First-principles data

the learned potential PET-OMATPES, at its own relaxed structure and not DFT's predicts that YNi2F7 (Cmc21) has a mean atomic volume of the MLFF-optimized structure of 11.33 Å³/atom, a MLIP formation energy (MLIP-relaxed structures) of -3.036 eV/atom and a MLIP energy above competing phases (MLIP-relaxed structures) of 114 meV per atom.